Simulation summary

* Cd₅Hg₇S₁₀Se₂ [Pm, #6]: DFT-r2SCAN conventional cell volume 634.5 Å³, number of formula units Z 1, volume per atom 26.44 Å³